Calculated properties

| formula | symmetry | system | functional | remark | result |
|---|---|---|---|---|---|
| triclinic Al3Fe3Si2 | #2 | - | PBEsol+DMFT at 600 K with a fixed double counting | - | magnetic ions' share of the states at the poorer edge of the gap by DMFT, taken as 0 if there is no gap or a wide band sets it 0.00 %; mean lasting moment of the Fe atoms by DMFT 0.36 μB |
| trigonal MoV2S5Te | #156 | - | HISS | - | magnetic moment 0.2 μB/atom |
| A15 AuZr3 | - | - | r2SCAN | - | mean linear thermal expansion (1000 K) 9.4 ppm/K; mean linear thermal expansion (1300 K) 9.5 ppm/K |
| monoclinic Pu3TlCs4O12 | #12 | - | r2SCAN | - | electron mass (at 9° from the normal to the bc plane) 2.2 m_e; electron mass (at 9° from c) 3.8 m_e; electron mass (along b) 4.2 m_e |
| tetragonal Ag4Mg8Y | #139 | - | r2SCAN | - | reflectance (450 nm) 62 %; reflectance (550 nm) 60 %; reflectance (633 nm) 67 %; reflectance (650 nm) 68 % |
| monoclinic Zn2MgBr6 | #15 | - | r2SCAN+rVV10 shifted to the HSE06 gap | - | refractive index at long wavelengths 1.90; electronic permittivity 3.62; refractive index at 589 nm 1.95; birefringence at long wavelengths 0.012; birefringence at 589 nm 0.011; Abbe number 30 |
| a-SiBPOx (Si:B:P = 50:45:5) | - | - | r2SCAN+rVV10 | a learned potential made the glass; the cells have voids | mean Born charge (B) 2.21 e; mean Born charge (O) -1.54 e; mean Born charge (P) 3.32 e; mean Born charge (Si) 3.22 e |
| orthorhombic Ga2Ag9Sr3 | #71 | - | r2SCAN | - | resistivity times mean free path along worst axis 27.3 ×10⁻¹⁶ Ω m² |
| hexagonal Fe6HfGe4Si2 | #191 | - | r2SCAN | - | bulk modulus 154 GPa |
| hexagonal SnAl5Sr2Ba3 | #187 | - | r2SCAN | - | formation energy -0.4 eV/atom |
| orthorhombic Sn3Ag2Sr3 | #63 | - | r2SCAN | - | mean interband ε2 from 800 to 2500 nm 16 |
| RuO2(110)–1L-WSSe (S side down) interface | - | - | r2SCAN+rVV10 | - | unrelaxed work of separation 0.401 J/m²; spacing 2.37 Å; work function of the contact 5.46 eV; change of vacuum level on adding the sheet -0.750 eV |
| CuTiF6 | P2/c | - | r2SCAN+U+rVV10 | - | calculated least direct gap 3.10 eV |
| cubic Sn13Co4La3 | #223 | - | r2SCAN | - | shear modulus 48.5 GPa; Young's modulus 122 GPa; Poisson ratio 0.26; density 8.14 g/cm³; hydrostatic bulk modulus 85.4 GPa; universal anisotropy index 0.01 |
| Pb3O5 | Cmce | - | r2SCAN | - | magnetic moment 0.0 μB/atom |
| anti-Th3P4-type Yb4As3(100) surface | - | terminated by half a plane of As over 2 Yb | r2SCAN+rVV10 | - | outer atoms move out from slab middle (As) -0.19 Å |
| Be3CdZn3Se7 | R3m | - | PBEsol | - | elastic Debye temperature 300.6 K |
| orthorhombic Au2Pd5Mg | #55 | - | r2SCAN | - | unscreened plasma energy of free electrons 4.29 eV; least unscreened plasma energy over polarisations 4.12 eV; plasmonic quality −ε1/ε2 at 633 nm 0.45; sunlight absorbed by an opaque piece 34 %; daylight through a 10 nm film 27 %; width of hyperbolic range 0.00 eV |
| rhombohedral IrMgY2O6 | #146 | - | r2SCAN | - | energy above hull 95 meV/atom; cohesive energy 6.15 eV/atom; density 6.84 g/cm³; formation energy with spin-orbit coupling -2.750 eV/atom; cohesive energy with spin-orbit coupling 6.08 eV/atom |
| tetragonal Zn5Cu4Pt | #123 | - | r2SCAN | - | shear modulus 42.4 GPa; Young's modulus 116 GPa; Poisson ratio 0.37; density 10.1 g/cm³; hydrostatic bulk modulus 145 GPa; universal anisotropy index 9.0 |
| CsKCoCl4 | P21/m | - | r2SCAN+U+rVV10 | - | nearest neighbours (Co–Cl) 2.25 Å; nearest neighbours (K–Cl) 3.12 Å; nearest neighbours (Cs–Cl) 3.39 Å |
| Zr4CO | P2/m | - | HSE06 | - | density of states within about 0.2 eV of the Fermi level 0.586 states/eV per atom; shear modulus (Hill average) 76.09 GPa; Young's modulus (Hill average) 195.4 GPa; Poisson's ratio (Hill average) 0.284; longitudinal speed of sound in a polycrystal 6.191 km/s; transverse speed of sound in a polycrystal 3.399 km/s |
| orthorhombic V2TiC2 | #71 | - | r2SCAN | - | interband ε2 (0.5 eV) 42; interband ε2 (0.75 eV) 34; interband ε2 (1 eV) 30; interband ε2 (1.25 eV) 26; interband ε2 (1.5 eV) 23; interband ε2 (2 eV) 22 |
| CdTi(SO4)3 | R3c | - | r2SCAN | - | calculated band gap 2.8 eV |